Simulation summary

Q: What does r²SCAN give for a neutral vacant Pb site in Y2Au2Pb [P4_2/mnm] (Pb-rich conditions) (remark: ends as Au on Pb's site beside a vacancy of Au)?
A: The defect formation energy (no ionic relaxation) is 1.99 eV.

Q: What does r²SCAN give for a neutral Al vacancy in rhombohedral Al4C3 [R-3m] (site 6c at 0 0 0.29, Al-rich)?
A: The defect formation energy (no ionic relaxation) is 5.94 eV and the ΔM_tot is 1.1 μ_B.

Q: What does r²SCAN give for a neutral vacant Cl site in tetragonal LaOCl [P4/nmm] (Cl-rich conditions)?
A: The defect formation energy (no ionic relaxation) is 4.69 eV and the ΔM_tot is 1 μ_B.

Task: estimate the r²SCAN result for a neutral Ir vacancy in YIrAl [Pnma] (Ir-rich).
Answer: defect formation energy (no ionic relaxation) 2.81 eV and ΔM_tot 0.0 μ_B

Q: What does r²SCAN give for a neutral vacant Ba site in Ba2Cr3As2O2 [I4/mmm] (Ba-rich conditions)?
A: The defect formation energy (no ionic relaxation) is 5.27 eV.

Task: estimate the r²SCAN result for a neutral vacant Ag site in Ag2Al2SeS3 [C2] (Ag-rich conditions).
Answer: defect formation energy (no ionic relaxation) 1.42 eV

Q: What does r²SCAN give for a neutral Ta vacancy in TaFeGe [Pnma] (Ta-rich)?
A: The defect formation energy (no ionic relaxation) is 2.19 eV and the ΔM_tot is 0.1 μ_B.

Task: estimate the r²SCAN result for a neutral Si vacancy in Ni2Si [Pnma] (Si-rich).
Answer: defect formation energy (no ionic relaxation) 2.30 eV and ΔM_tot 0.0 μ_B

Task: estimate the r²SCAN result for a neutral vacant Mg site in α-Mg3N2 (Mg-rich conditions).
Answer: defect formation energy (no ionic relaxation) 6.24 eV and ΔM_tot 2 μ_B

Task: estimate the r²SCAN result for a neutral vacant Al site in Ti5Al2C3 [R-3m] (Al-rich conditions).
Answer: defect formation energy (no ionic relaxation) 3.04 eV and ΔM_tot 0.0 μ_B

Q: What does r²SCAN give for a neutral vacant Ru site in pyrochlore Bi2Ru2O7 (Ru-rich conditions) (remark: Another defect let the crystal relax to a form that is 3 meV per atom lower, so the crystal may be unstable, though in a metal so small a gain may come from the sampling of k-points)?
A: The defect formation energy (no ionic relaxation) is 6.34 eV.

Q: What does r²SCAN+rVV10 give for a neutral S vacancy in Rb2AgTaS4 [Fddd] (S-rich)?
A: The defect formation energy (no ionic relaxation) is 4.04 eV and the ΔM_tot is 0.0 μ_B.